1. trigonal RbNaNpF₆ (rubidium sodium neptunium fluoride) [#163]: HSE06 computed minimum direct energy gap 4.22 eV
2. Ag2Nb(S2)(P2S6) [Pnma], on the r2SCAN structure: B3LYP computed minimum direct energy gap 3.11 eV
3. rhombohedral Ca₂LaNbO₆ (calcium lanthanum niobium oxide) [#146]: HSE06 computed minimum direct energy gap 5.41 eV, computed band-gap energy (incl. SOC) 5.27 eV
4. monoclinic LaCu₂O₄ (lanthanum copper oxide) [#15]: r2SCAN+U computed minimum direct energy gap 0.43 eV
5. AgGa3As2Se2 [P-4m2]: HSE06 computed minimum direct energy gap 1.00 eV, computed band-gap energy (incl. SOC) 0.91 eV
6. tetragonal Co₂PaUO₈ (cobalt protactinium uranium oxide) [#119]: HSE06 computed minimum direct energy gap 2.48 eV, computed band-gap energy (incl. SOC) 2.00 eV
7. rhombohedral MgSnO₃ (magnesium metastannate) [#161]: HSE06 computed minimum direct energy gap 4.32 eV, computed band-gap energy (incl. SOC) 4.20 eV [observed: MgSnO3 (phase not stated): optical gap 3.38 eV (film, direct allowed, spray-deposited from 1:1 Mg:Sn solution, annealed at 500 C, Tauc plot)]
8. rhombohedral B₄O₁₂PbSc₃ [#155]: HSE06 computed minimum direct energy gap 0.96 eV
9. Nd2CuRuO6 [P21/c]: HSE06 (remark: 4f levels left out) computed minimum direct energy gap 1.58 eV
10. monoclinic CdGe₂NiO₆ [#15]: r2SCAN+U computed minimum direct energy gap 2.31 eV
11. cubic BaCaAgBi intermetallic [#216]: r2SCAN+rVV10 computed minimum direct energy gap 0.64 eV, computed band-gap energy (incl. SOC) 0.09 eV
12. monoclinic N₆Si₂Sr₅ [#15]: HSE06 computed minimum direct energy gap 2.64 eV, computed band-gap energy (incl. SOC) 2.49 eV
13. trigonal LiCaCrF₆ (lithium calcium chromium fluoride) [#149]: r2SCAN+U computed minimum direct energy gap 4.23 eV
14. orthorhombic BaBeF₄ (barium fluoroberyllate) [#62]: HSE06 computed minimum direct energy gap 10.07 eV, computed band-gap energy (incl. SOC) 10.05 eV
15. monoclinic Sr₂CeTcO₆ (strontium cerium technetium oxide) [#14]: HSE06 computed minimum direct energy gap 2.63 eV
16. KAc2AlO5 [I4/mcm]: HSE06 computed minimum direct energy gap 5.40 eV, computed band-gap energy (incl. SOC) 5.26 eV, computed spin-orbit-corrected direct band-gap energy 5.26 eV
17. tetragonal ordered Sr₀.₅Ca₀.₅Se [#123]: HSE06 computed minimum direct energy gap 3.02 eV, computed band-gap energy (incl. SOC) 2.87 eV, computed spin-orbit-corrected direct band-gap energy 2.87 eV
18. Y5O4(TeO3)2Br3 [C2/m]: HSE06 computed minimum direct energy gap 4.59 eV, computed band-gap energy (incl. SOC) 4.46 eV, computed spin-orbit-corrected direct band-gap energy 4.52 eV
19. C26H27NO4 [P1]: HSE06 computed minimum direct energy gap 4.46 eV, computed band-gap energy (incl. SOC) 4.46 eV
20. cubic Ba₂YTaS₆ (barium yttrium tantalum sulfide) [#225]: HSE06 computed minimum direct energy gap 1.27 eV, computed band-gap energy (incl. SOC) 1.19 eV, computed spin-orbit-corrected direct band-gap energy 1.19 eV
21. orthorhombic CaLa₂ZrO₆ (calcium lanthanum zirconium oxide) [#73]: HSE06 computed minimum direct energy gap 4.42 eV
22. monoclinic Na₂HoYSe₄ (sodium holmium yttrium selenide) [#10]: HSE06 (remark: 4f levels left out) computed minimum direct energy gap 2.65 eV
23. monoclinic Ca₂YRuO₆ (calcium yttrium ruthenium oxide) [#7]: r²SCAN computed minimum direct energy gap 1.61 eV
24. monoclinic Ca₂F₂O₂ [#12]: HSE06 computed minimum direct energy gap 6.32 eV